First-principles data

1. MgSc₂Sn₃ [C2/c]: r2SCAN meta-GGA Mg quadrupolar coupling constant C_Q (absolute value) 0.828 MHz, highest nuclear quadrupole resonance frequency of magnesium 0.247 MHz
2. Sc2MgSi2 [P4/mbm]: r2SCAN meta-GGA Mg quadrupolar coupling constant C_Q (absolute value) 0.236 MHz, highest nuclear quadrupole resonance frequency of magnesium 0.071 MHz, Si-site V_zz -2.14 ×10²¹ V/m², asymmetry parameter of the electric field gradient at Si 0.97
3. C₁₅H₁₃Cl₃LuN₃O [P1̄]: r2SCAN+rVV10 O quadrupolar coupling constant C_Q (absolute value) 9.00 MHz, highest nuclear quadrupole resonance frequency of oxygen 2.53 MHz
4. CuHfNiRh [Pmmm]: r2SCAN meta-GGA Ni quadrupolar coupling constant C_Q (absolute value) 15.0 MHz, highest nuclear quadrupole resonance frequency of nickel 8.63 MHz, Rh-site V_zz -11.1 ×10²¹ V/m², asymmetry parameter of the electric field gradient at Rh 0.12, Cu-site V_zz 2.94 ×10²¹ V/m², asymmetry parameter of the electric field gradient at Cu 0.88
5. BeZnSn2As4 [I-4]: r2SCAN meta-GGA Zn quadrupolar coupling constant C_Q (absolute value) 2.80 MHz, highest nuclear quadrupole resonance frequency of zinc 0.840 MHz, As-site V_zz -17.9 ×10²¹ V/m², asymmetry parameter of the electric field gradient at As 0.56, As quadrupolar coupling constant C_Q (absolute value) 135 MHz, highest nuclear quadrupole resonance frequency of arsenic 70.9 MHz
6. NiSi₂Sr [R3̄m]: r2SCAN meta-GGA Ni quadrupolar coupling constant C_Q (absolute value) 4.63 MHz, highest nuclear quadrupole resonance frequency of nickel 2.31 MHz
7. As₂MnZr₆ [P6̄2m]: r2SCAN meta-GGA As quadrupolar coupling constant C_Q (absolute value) 3.10 MHz, highest nuclear quadrupole resonance frequency of arsenic 1.55 MHz
8. Ca₂InZn₂ [Immm]: r2SCAN meta-GGA Zn quadrupolar coupling constant C_Q (absolute value) 6.33 MHz, highest nuclear quadrupole resonance frequency of zinc 1.77 MHz, In-site V_zz 5.27 ×10²¹ V/m², asymmetry parameter of the electric field gradient at In 0.13, In quadrupolar coupling constant C_Q (absolute value) 98.5 MHz, highest nuclear quadrupole resonance frequency of indium 16.4 MHz
9. EuHfO₇Si₂ [C2]: r2SCAN meta-GGA Hf quadrupolar coupling constant C_Q (absolute value) 1201 MHz, highest nuclear quadrupole resonance frequency of hafnium 254 MHz, Si-site V_zz 2.33 ×10²¹ V/m², asymmetry parameter of the electric field gradient at Si 0.96
10. RbMgInAs2 [C2/m]: r2SCAN+rVV10 Mg quadrupolar coupling constant C_Q (absolute value) 4.18 MHz, highest nuclear quadrupole resonance frequency of magnesium 1.20 MHz, In-site V_zz 10.7 ×10²¹ V/m², asymmetry parameter of the electric field gradient at In 0.50, In quadrupolar coupling constant C_Q (absolute value) 201 MHz, highest nuclear quadrupole resonance frequency of indium 32.8 MHz
11. B₂Ba₂ClGdO₆ [P2₁/m]: r2SCAN meta-GGA Cl quadrupolar coupling constant C_Q (absolute value) 2.78 MHz, highest nuclear quadrupole resonance frequency of chlorine 1.51 MHz
12. NiY₁₀Zn₃ [P6₃/mmc]: r2SCAN meta-GGA Zn quadrupolar coupling constant C_Q (absolute value) 9.89 MHz, highest nuclear quadrupole resonance frequency of zinc 2.92 MHz
13. Cl₆In₂PbTl₂ [C2/m]: r2SCAN+rVV10 In quadrupolar coupling constant C_Q (absolute value) 79.5 MHz, highest nuclear quadrupole resonance frequency of indium 12.2 MHz
14. Cu₆Ge₂Pd [Immm]: r2SCAN meta-GGA Ge quadrupolar coupling constant C_Q (absolute value) 54.8 MHz, highest nuclear quadrupole resonance frequency of germanium 8.57 MHz
15. LaMgSb₂ [P4/nmm]: r2SCAN+rVV10 Mg quadrupolar coupling constant C_Q (absolute value) 0.901 MHz, highest nuclear quadrupole resonance frequency of magnesium 0.270 MHz
16. LaCoB3O7 [Cmme]: r2SCAN+U Co quadrupolar coupling constant C_Q (absolute value) 103 MHz, highest nuclear quadrupole resonance frequency of cobalt 20.2 MHz
17. Al₆HfTi [P4/mmm]: r2SCAN meta-GGA Ti quadrupolar coupling constant C_Q (absolute value) 0.426 MHz, highest nuclear quadrupole resonance frequency of titanium 0.091 MHz
18. BrFOTl₄ [P2₁/m]: r2SCAN+rVV10 Br quadrupolar coupling constant C_Q (absolute value) 49.1 MHz, highest nuclear quadrupole resonance frequency of bromine 24.6 MHz, F-site V_zz 2.36 ×10²¹ V/m², asymmetry parameter of the electric field gradient at F 0.22
19. PdSbSnSr [Cmcm]: r2SCAN+rVV10 Sb quadrupolar coupling constant C_Q (absolute value) 357 MHz, highest nuclear quadrupole resonance frequency of antimony 96.9 MHz
20. NbTa₁₄Ti [Cmmm]: r2SCAN meta-GGA Nb quadrupolar coupling constant C_Q (absolute value) 8.73 MHz, highest nuclear quadrupole resonance frequency of niobium 1.37 MHz
21. C16H14Cu2I2N4S2 [P21/c]: r2SCAN+rVV10 S quadrupolar coupling constant C_Q (absolute value) 35.1 MHz, highest nuclear quadrupole resonance frequency of sulfur 19.6 MHz, I-site V_zz 26.8 ×10²¹ V/m², asymmetry parameter of the electric field gradient at I 0.50, I quadrupolar coupling constant C_Q (absolute value) 446 MHz, highest nuclear quadrupole resonance frequency of iodine 128 MHz
22. CaGd2S2F4 [I4/mmm]: r2SCAN meta-GGA Gd quadrupolar coupling constant C_Q (absolute value) 120 MHz, highest nuclear quadrupole resonance frequency of gadolinium 59.8 MHz, S-site V_zz -2.69 ×10²¹ V/m², asymmetry parameter of the electric field gradient at S 0.00, S quadrupolar coupling constant C_Q (absolute value) 4.52 MHz, highest nuclear quadrupole resonance frequency of sulfur 2.26 MHz
23. Ba₂MnO₂₂Sr₆Ti₇ [Cmm2]: r2SCAN+U Mn quadrupolar coupling constant C_Q (absolute value) 119 MHz, highest nuclear quadrupole resonance frequency of manganese 35.6 MHz
24. LaO₈RbTe₂ [C2/c]: r2SCAN meta-GGA La quadrupolar coupling constant C_Q (absolute value) 28.9 MHz, highest nuclear quadrupole resonance frequency of lanthanum 5.80 MHz, Te-site V_zz 13.0 ×10²¹ V/m², asymmetry parameter of the electric field gradient at Te 0.83
25. AlNTi₂ [R3m]: r2SCAN meta-GGA N quadrupolar coupling constant C_Q (absolute value) 0.172 MHz, highest nuclear quadrupole resonance frequency of nitrogen 0.129 MHz
26. GePd₆SbSr₂ [C2/m]: r2SCAN meta-GGA Ge quadrupolar coupling constant C_Q (absolute value) 59.3 MHz, highest nuclear quadrupole resonance frequency of germanium 9.73 MHz, Sb-site V_zz 9.72 ×10²¹ V/m², asymmetry parameter of the electric field gradient at Sb 0.25, Sb quadrupolar coupling constant C_Q (absolute value) 128 MHz, highest nuclear quadrupole resonance frequency of antimony 37.8 MHz
27. In₂ZnZr [P4/mmm]: r2SCAN meta-GGA Zn quadrupolar coupling constant C_Q (absolute value) 14.2 MHz, highest nuclear quadrupole resonance frequency of zinc 4.25 MHz, In-site V_zz 14.3 ×10²¹ V/m², asymmetry parameter of the electric field gradient at In 0.18, In quadrupolar coupling constant C_Q (absolute value) 267 MHz, highest nuclear quadrupole resonance frequency of indium 44.3 MHz
28. AuCuSb₂Sr₂ [P6̄m2]: r2SCAN+rVV10 Cu quadrupolar coupling constant C_Q (absolute value) 36.6 MHz, highest nuclear quadrupole resonance frequency of copper 18.3 MHz
29. Ca2Pd3InGa4 [P-4m2]: r2SCAN meta-GGA In quadrupolar coupling constant C_Q (absolute value) 59.4 MHz, highest nuclear quadrupole resonance frequency of indium 9.90 MHz
30. YFe2Co2 [I4/mmm]: r2SCAN meta-GGA Co quadrupolar coupling constant C_Q (absolute value) 24.4 MHz, highest nuclear quadrupole resonance frequency of cobalt 5.24 MHz
31. Rh2SbAs [P21/m]: r2SCAN meta-GGA As quadrupolar coupling constant C_Q (absolute value) 62.3 MHz, highest nuclear quadrupole resonance frequency of arsenic 35.1 MHz
32. Ga₂MgSc₂ [P4/mbm]: r2SCAN meta-GGA Mg quadrupolar coupling constant C_Q (absolute value) 2.78 MHz, highest nuclear quadrupole resonance frequency of magnesium 0.833 MHz, Ga-site V_zz 2.02 ×10²¹ V/m², asymmetry parameter of the electric field gradient at Ga 0.36, Ga quadrupolar coupling constant C_Q (absolute value) 8.36 MHz, highest nuclear quadrupole resonance frequency of gallium 4.27 MHz